Calculated properties

Within r²SCAN+rVV10 with HSE06 band edges, Pnma YFeO3(110) on R-3m Sr3P2O8(0001) is found to have a valence band offset ΔEv (positive if lower in Sr3P2O8) of 0.81 eV and a conduction band offset ΔEc (positive if lower in Sr3P2O8) of -3.10 eV.
the tetragonal ZrO2(100)/trigonal AlAsO4(01-12) interface was studied in r²SCAN+rVV10 with HSE06 band edges, where its valence band offset ΔEv (positive if lower in AlAsO4) equals 0.845 eV and its conduction band offset ΔEc (positive if lower in AlAsO4) equals 0.306 eV.
the SiO2(001) [P4_12_12]/cubic RbHgF3(100) interface was studied in r²SCAN+rVV10 with HSE06 band edges, where its valence band offset ΔEv (positive if lower in RbHgF3) equals -1.58 eV and its conduction band offset ΔEc (positive if lower in RbHgF3) equals 3.75 eV.
Within r²SCAN+rVV10 with HSE06 band edges, the hexagonal BN(0001)/orthorhombic Pb3O4(110) interface is found to have a valence band offset ΔEv (positive if lower in Pb3O4) of -1.83 eV and a conduction band offset ΔEc (positive if lower in Pb3O4) of 1.95 eV.
the orthorhombic Sc2Te3(001)/cubic Ca3PN(110) interface was studied in r²SCAN+rVV10 with HSE06 band edges, where its valence band offset ΔEv (positive if lower in Ca3PN) equals 0.276 eV and its conduction band offset ΔEc (positive if lower in Ca3PN) equals -1.01 eV.
the tetragonal Ba2HfS4(001)/cubic MgSe(100) interface was studied in r²SCAN+rVV10 with HSE06 band edges, where its valence band offset ΔEv (positive if lower in MgSe) equals -0.323 eV and its conduction band offset ΔEc (positive if lower in MgSe) equals -1.24 eV.
I-42d CuGaS2(101) on P-3m1 MgCl2(0001) was studied in r²SCAN+rVV10 with HSE06 band edges, where its valence band offset ΔEv (positive if lower in MgCl2) equals 3.11 eV and its conduction band offset ΔEc (positive if lower in MgCl2) equals -1.71 eV.
Within r²SCAN+rVV10 with HSE06 band edges, P21/m ZrSe3(001) on R-3c Ba3W2O9(11-23) is found to have a valence band offset ΔEv (positive if lower in Ba3W2O9) of 1.58 eV and a conduction band offset ΔEc (positive if lower in Ba3W2O9) of -2.40 eV.
I-42m Cu2ZnGeS4(001) on Cmce Bi2TeO6(010) was studied in r²SCAN+rVV10 with HSE06 band edges, where its valence band offset ΔEv (positive if lower in Bi2TeO6) equals 1.87 eV and its conduction band offset ΔEc (positive if lower in Bi2TeO6) equals 0.561 eV.
the trigonal Si3N4(10-10)/cubic CdTe(110) interface was studied in r²SCAN+rVV10 with HSE06 band edges, where its valence band offset ΔEv (positive if lower in CdTe) equals -1.50 eV and its conduction band offset ΔEc (positive if lower in CdTe) equals 3.35 eV.
Within r²SCAN+rVV10 with HSE06 band edges, the cubic SiGe(110)/orthorhombic Rb2P3(001) interface is found to have a valence band offset ΔEv (positive if lower in Rb2P3) of 0.0107 eV and a conduction band offset ΔEc (positive if lower in Rb2P3) of -0.338 eV.
the TiO2(112) [I4_1/amd]/cubic AlP(100) interface was studied in r²SCAN+rVV10 with HSE06 band edges, where its valence band offset ΔEv (positive if lower in AlP) equals -2.45 eV and its conduction band offset ΔEc (positive if lower in AlP) equals -1.12 eV.